Computed values

Al2Fe (#227)
functional: r2SCAN
number of 3d electrons per iron atom in filled states: 7.1
occupied Fe 3d band centre relative to E_F: -2.28 eV
number of 3p electrons per aluminum atom in filled states: 2.2
occupied Al 3p band centre relative to E_F: -4.37 eV

Na2NiIO6 (C2/m)
functional: r2SCAN
number of 3d electrons per nickel atom in filled states: 8.0
occupied Ni 3d band centre relative to E_F: -2.45 eV
number of 5p electrons per iodine atom in filled states: 1.4
occupied I 5p band centre relative to E_F: -6.60 eV
number of 2p electrons per oxygen atom in filled states: 5.0
occupied O 2p band centre relative to E_F: -2.58 eV

Sc6P2S3 (C2/m)
functional: r2SCAN
number of 3d electrons per scandium atom in filled states: 1.9
occupied Sc 3d band centre relative to E_F: -2.94 eV
number of 3p electrons per phosphorus atom in filled states: 4.1
occupied P 3p band centre relative to E_F: -3.54 eV
number of 3p electrons per sulfur atom in filled states: 4.8
occupied S 3p band centre relative to E_F: -5.42 eV

C12H11ClN4O4 (P-1)
functional: r²SCAN+rVV10
number of 2p electrons per nitrogen atom in filled states: 3.4
DOS-weighted average of E − E_VBM over occupied N 2p states: -5.12 eV
number of 3p electrons per chlorine atom in filled states: 5.0
DOS-weighted average of E − E_VBM over occupied Cl 3p states: -3.14 eV

V2CuSrO7 (#62)
functional: r²SCAN+U
number of 3d electrons per copper atom in filled states: 9.1
DOS-weighted average of E − E_VBM over occupied Cu 3d states: -3.18 eV
number of 3d electrons per vanadium atom in filled states: 2.9
DOS-weighted average of E − E_VBM over occupied V 3d states: -3.45 eV
number of 2p electrons per oxygen atom in filled states: 4.9
DOS-weighted average of E − E_VBM over occupied O 2p states: -2.59 eV

In5ZnCa2 (#139)
functional: r2SCAN
number of 3d electrons per zinc atom in filled states: 10
occupied Zn 3d band centre relative to E_F: -7.28 eV
number of 5s electrons per indium atom in filled states: 1.3
occupied In 5s band centre relative to E_F: -5.15 eV
number of 5p electrons per indium atom in filled states: 2.3
occupied In 5p band centre relative to E_F: -2.63 eV

Rh4HfCa2As3 (#115)
functional: r2SCAN
number of 5d electrons per hafnium atom in filled states: 3.0
occupied Hf 5d band centre relative to E_F: -3.05 eV
number of 4d electrons per rhodium atom in filled states: 8.4
occupied Rh 4d band centre relative to E_F: -2.89 eV
number of 4s electrons per arsenic atom in filled states: 1.6
occupied As 4s band centre relative to E_F: -12.15 eV

MgMnV5O12 (P1)
functional: r²SCAN+U
number of 3d electrons per manganese atom in filled states: 5.1
DOS-weighted average of E − E_VBM over occupied Mn 3d states: -3.61 eV
number of 3d electrons per vanadium atom in filled states: 3.0
DOS-weighted average of E − E_VBM over occupied V 3d states: -4.35 eV
number of 2p electrons per oxygen atom in filled states: 4.9
DOS-weighted average of E − E_VBM over occupied O 2p states: -4.80 eV

ZnMnRbH6 (#187)
functional: r2SCAN
number of 1s electrons per hydrogen atom in filled states: 1.4
DOS-weighted average of E − E_VBM over occupied H 1s states: -4.90 eV

In3Pd2Ba (#63)
functional: r2SCAN
number of 5p electrons per barium atom in filled states: 5.9
occupied Ba 5p band centre relative to E_F: -14.09 eV
number of 4d electrons per palladium atom in filled states: 9.4
occupied Pd 4d band centre relative to E_F: -3.09 eV
number of 5s electrons per indium atom in filled states: 1.2
occupied In 5s band centre relative to E_F: -5.81 eV

BiSnIn2Au4 (#69)
functional: r2SCAN
number of 5s electrons per tin atom in filled states: 1.7
occupied Sn 5s band centre relative to E_F: -7.11 eV
number of 5p electrons per tin atom in filled states: 2.5
occupied Sn 5p band centre relative to E_F: -3.46 eV
number of 6s electrons per bismuth atom in filled states: 1.9
occupied Bi 6s band centre relative to E_F: -10.97 eV

Ga3Bi5Cl12 (#167)
functional: r²SCAN+rVV10
number of 4p electrons per gallium atom in filled states: 1.5
number of 3p electrons per chlorine atom in filled states: 5.4
DOS-weighted average of E − E_VBM over occupied Cl 3p states: -2.43 eV

C18H14ClN3O3 (P-1)
functional: r²SCAN+rVV10
number of 2p electrons per nitrogen atom in filled states: 3.7
DOS-weighted average of E − E_VBM over occupied N 2p states: -5.06 eV
number of 3p electrons per chlorine atom in filled states: 5.0
DOS-weighted average of E − E_VBM over occupied Cl 3p states: -3.63 eV

Y4Rh2Cu (R-3m)
functional: r2SCAN
number of 4d electrons per yttrium atom in filled states: 2.0
occupied Y 4d band centre relative to E_F: -2.09 eV
number of 4d electrons per rhodium atom in filled states: 8.4
occupied Rh 4d band centre relative to E_F: -2.59 eV
number of 3d electrons per copper atom in filled states: 9.7
occupied Cu 3d band centre relative to E_F: -3.33 eV

Au5Ba6Ge (#65)
functional: r2SCAN
number of 4p electrons per germanium atom in filled states: 4.1
occupied Ge 4p band centre relative to E_F: -1.02 eV

Y3Mg3PtCuAu (P-6)
functional: r2SCAN
number of 4d electrons per yttrium atom in filled states: 2.3
occupied Y 4d band centre relative to E_F: -2.05 eV
number of 5d electrons per platinum atom in filled states: 9.1
occupied Pt 5d band centre relative to E_F: -3.58 eV
number of 3d electrons per copper atom in filled states: 9.8
occupied Cu 3d band centre relative to E_F: -3.14 eV